* FeAl3Si2 (space group Pbcn): r²SCAN bulk resistivity times mean free path along the axis where the product is largest 38.4 ×10⁻¹⁶ Ω m²
* Cu2HgSnTe4 (space group I-42m), Re substituting for Hg, 1 in 4: r²SCAN cell parameter a 6.251 Å, c-axis lattice parameter 12.30 Å, average distance from the dopant site to its 4 nearest neighbors 2.552 Å, relative change in volume per atom -0.850 %